Task: estimate the r²SCAN result for CaGeF (R-3m).
Answer: size of the Ge NMR quadrupolar coupling CQ 29.5 MHz, highest ν_NQR(Ge) 4.92 MHz, Vzz at the F nucleus -0.81 ×10²¹ V/m² and F quadrupolar asymmetry parameter ηQ 0.00

Q: What does r²SCAN give for tetragonal intermetallic Y₃MgIn₂ (No. 123)?
A: The size of the In NMR quadrupolar coupling CQ is 92.1 MHz and the highest ν_NQR(In) is 15.3 MHz.

Task: estimate the r2SCAN+rVV10 result for trigonal potassium gallium thorium bromide KGaThBr₆ (No. 163).
Answer: size of the Ga NMR quadrupolar coupling CQ 1.90 MHz, highest ν_NQR(Ga) 0.950 MHz, Vzz at the Th nucleus 4.33 ×10²¹ V/m², Th quadrupolar asymmetry parameter ηQ 0.00, size of the Th NMR quadrupolar coupling CQ 326 MHz and highest ν_NQR(Th) 97.7 MHz

Q: What does r2SCAN+U give for trigonal silver magnesium vanadium chloride AgMgVCl₆ (No. 163)?
A: The size of the Cl NMR quadrupolar coupling CQ is 18.2 MHz and the highest ν_NQR(Cl) is 10.0 MHz.